Calculated properties

At the r2SCAN+D4, harmonic, at constant volume level, scandium oxybromide (ScOBr) (#166) shows a constant-volume heat capacity at 298 K (r2SCAN, harmonic approximation) of 63.0 J/(mol K).
According to DFT (r2SCAN), AsIrNi (#129) has a distance to the convex hull of 189 meV/atom, an E<sub>coh</sub> of 4.98 eV/atom, a DOS at the Fermi level of 0.11 per eV per atom, an unenhanced Sommerfeld coefficient γ of 0.81 mJ/(mol K²), a crystal density of 13.59 g/cm3 and a DFT+SOC formation energy of -0.074 eV/atom.
According to DFT (r2SCAN), Ni<sub>5</sub>Zn<sub>4</sub> (#139) has a distance to the convex hull of 72 meV/atom, an E<sub>coh</sub> of 3.39 eV/atom, a DOS at the Fermi level of 0.56 per eV per atom, an unenhanced Sommerfeld coefficient γ of 11.97 mJ/(mol K²) and a crystal density of 8.82 g/cm3.
According to r2SCAN+rVV10, AgBaScTe<sub>3</sub> (#63) has a Cv (T = 50 K) of 79.8 J/(mol K), a Cv (T = 100 K) of 123.0 J/(mol K), a Cv (T = 200 K) of 142.2 J/(mol K), a Cv (T = 298 K) of 146.4 J/(mol K), a Cv (T = 600 K) of 148.8 J/(mol K) and a Cv (T = 1000 K) of 149.4 J/(mol K).
According to r2SCAN+rVV10, CH<sub>4</sub>S (#15) has a distance to the convex hull of 71 meV/atom, an E<sub>coh</sub> of 3.50 eV/atom, a DOS at the Fermi level of 0.07 per eV per atom, an unenhanced Sommerfeld coefficient γ of 1.02 mJ/(mol K²) and a crystal density of 1.21 g/cm3.
According to DFT (r2SCAN), Ti3Mn2Ag (P4/mmm) has a distance to the convex hull of 21 meV/atom, an E<sub>coh</sub> of 3.98 eV/atom, a DOS at the Fermi level of 0.55 per eV per atom, an unenhanced Sommerfeld coefficient γ of 7.80 mJ/(mol K²) and a crystal density of 6.92 g/cm3.
According to DFT (r2SCAN), NiY<sub>8</sub>Zn<sub>2</sub> (#12) has a distance to the convex hull of 61 meV/atom, an E<sub>coh</sub> of 3.85 eV/atom, a DOS at the Fermi level of 0.49 per eV per atom, an unenhanced Sommerfeld coefficient γ of 12.6 mJ/(mol K²) and a crystal density of 5.11 g/cm3.
According to DFT (r2SCAN), In<sub>3</sub>Rh<sub>2</sub>Ti<sub>3</sub> (#189) has a distance to the convex hull of 0.0 meV/atom, an E<sub>coh</sub> of 4.57 eV/atom, a DOS at the Fermi level of 0.41 per eV per atom, an unenhanced Sommerfeld coefficient γ of 7.60 mJ/(mol K²) and a crystal density of 8.18 g/cm3.